{"compound": "orthorhombic PdIrSi2", "space_group": "Pmc21", "method": "r²SCAN", "mean interband ε2 from 800 to 2500 nm": 14}